Computed values

crystal & space group & system & theory & result \\
\hline
Bi$_{2}$PdRuHf$_{2}$ & #122 & vacancy on the Bi sublattice, under the most favorable growth conditions for the defect & r2SCAN with HSE06 band edges & formation energy with Fermi level at valence band top (charge +1) 4.05 eV; formation energy with Fermi level at valence band top (charge 0) 4.46 eV; formation energy with Fermi level at valence band top (charge -2) 5.78 eV; formation energy with Fermi level at valence band top (charge -3) 6.73 eV \\
Bi$_{2}$Ba$_{6}$NS & #225 & - & r2SCAN+rVV10 & volume 37.2 Å³/atom \\
TiWTa$_{4}$ & #123 & - & DFT (r2SCAN) & volume 17.4 Å³/atom \\
PuScKBr$_{6}$ & #163 & - & r2SCAN+U & energy above hull 9 meV/atom; density 4.09 g/cm³ \\